{"formula": "A15 Nb3Os", "sg": "Pm-3n", "xc": "r2SCAN", "magnetic moment [μB/formula unit]": 0.00}